Calculations on Sc3ZrB8 in #191 with r2SCAN, Reuss's bound at 300 K yield a BR (300 K, r2SCAN) of 197.7 GPa.
With r²SCAN, we obtain for Mg2Zn6Ga in P-3m1 an ε″ (interband, 3 eV) of 10 and an ε″ (interband, 5 eV) of 2.0.
Calculations on Na3LiP2O7 in #20 with r²SCAN yield a root-mean-square displacement of Na along one axis at 298 K of 0.141 angstrom, a root-mean-square displacement of Li along one axis at 298 K of 0.116 angstrom, a root-mean-square displacement of P along one axis at 298 K of 0.087 angstrom and a root-mean-square displacement of O along one axis at 298 K of 0.118 angstrom.
With vdW-DF-C09, we obtain for La2GeBr2 in P-3m1 a min. optical phonon freq. at Γ (imag. as negative) of 71.89 1/cm.